crystal & symmetry & theory & unit cell volume (Z = 2) [Å³] & volume per atom [Å³] \\
\hline
monoclinic TaCo$_{3}$CuAs$_{4}$ & Pm & r2SCAN+rVV10 & 253.8 & 14.10 \\